{"formula": "TaCuPS5", "sg": "P-1, triclinic", "xc": "HSE", "computed E_gap [eV]": 1.06}
{"formula": "Ga2Pd4NiMg", "sg": "P4/mmm, tetragonal", "xc": "r²SCAN", "computed E_gap [eV]": 0.00}
{"formula": "rock-salt hafnium nitride", "sg": "Fm-3m, cubic", "case": "for T = 600 K", "xc": "r²SCAN", "median mean free path of heat-carrying phonons [nm]": 140, "median phonon group velocity (heat-carrying modes) [km s⁻¹]": 2.8, "median lifetime of heat-carrying phonons [ps]": 44}
{"formula": "single-layer TiS3 contacted by VS2", "xc": "r2SCAN+rVV10", "rigid work of separation [J/m^2]": 0.309, "monolayer–substrate separation [Å]": 3.29, "contact work function [eV]": 5.67, "VL shift on addition of the two-dimensional layer [eV]": -0.139}
{"formula": "lithium aluminum telluride", "sg": "I-42d, tetragonal", "case": "Mg_Al center", "xc": "r2SCAN+rVV10 with HSE06 band edges", "remark": "further charges may be stable", "emission FWHM at 300 K for electron capture in charge state 0 [eV]": 0.34}
{"formula": "NiMg2O3", "sg": "C2/m, monoclinic", "xc": "r2SCAN+U", "single-crystal elastic constant C46 [GPa]": -7.6}
{"formula": "PtPdGe2", "sg": "Pmn21, orthorhombic", "xc": "GGA-PBEsol", "D(E) averaged from about 0.4 eV below to about 0.4 eV above EF [states/eV per atom]": 0.282, "G_VRH [GPa]": 59.35, "isotropic Young's modulus in the Voigt–Reuss–Hill (VRH) scheme [GPa]": 157.9, "highest zone-center phonon frequency of the computed cell [cm^-1]": 248.5, "PtGe–PdGe mixing energy (Pnma endmembers as reference) [meV/atom]": -12.04, "ν_VRH": 0.331}
{"formula": "Mn3LaBa4O12", "sg": "R-3m, rhombohedral", "xc": "HSE", "computed E_gap [eV]": 0.00}
{"formula": "LaSeF", "sg": "P63/mmc", "case": "La vacancy, in the growth that favours it most", "xc": "r2SCAN with HSE06 band edges", "ΔHf (EF = E_VBM + Eg/2) [eV]": 2.81}
{"formula": "Cd3In", "sg": "Pm-3m", "xc": "PBEsol+D3(BJ)", "D(E) averaged from about 0.2 eV below to about 0.2 eV above EF [states/eV per atom]": 0.349, "mean Fermi velocity ⟨vF⟩ [10⁵ m/s]": 14.10}
{"formula": "TaRhO4", "sg": "P2/c, monoclinic", "xc": "r²SCAN", "V/N [Å³/atom]": 11.0}
{"formula": "C10H10Na2O8S2", "sg": "P21/c", "xc": "r2SCAN+rVV10", "occupation n_3p per S atom": 1.5, "VBM-referenced center of mass of the occupied S 3p partial DOS [eV]": -6.95}
{"formula": "Ti2WC3", "sg": "Cm, monoclinic", "xc": "GGA-PBEsol", "enthalpy of formation [eV/atom]": -0.20}
{"formula": "CuLaO2", "sg": "P63/mmc, hexagonal", "case": "temperature: 300, grain: 1000", "xc": "r²SCAN", "phonon thermal conductivity κph in the direction where it is highest, from the Boltzmann equation with r2SCAN at 300 K [W/m·K]": 15.80, "average lattice thermal conductivity κL at 300 K without isotope scattering (Boltzmann transport equation, r2SCAN) [W/m·K]": 13.52, "relative weight of four-phonon processes in the scattering of heat-conducting phonons at 300 K (r2SCAN Boltzmann transport) [%]": 15.2, "mean free path above which phonons carry half of the heat at 300 K (Boltzmann transport, r²SCAN) [nm]": 116.3, "r2SCAN-BTE κl ∥ a at 300 K [W/m·K]": 12.30, "lattice thermal conductivity along the b axis at 300 K (BTE, r2SCAN) [W/m·K]": 12.30}
{"formula": "Sr3As4", "sg": "Fdd2, orthorhombic", "xc": "r2SCAN and r2SCAN+rVV10", "maximum polar-mode LO frequency ωLO [cm^-1]": 239}
{"formula": "paraelectric barium aluminate", "case": "+2.4% [0001] uniaxial strain", "xc": "r²SCAN", "computed smallest direct gap [eV]": 4.680, "experimental value": "unstrained BaAl2O4 (P63): band gap = 5.8 eV (approximate)"}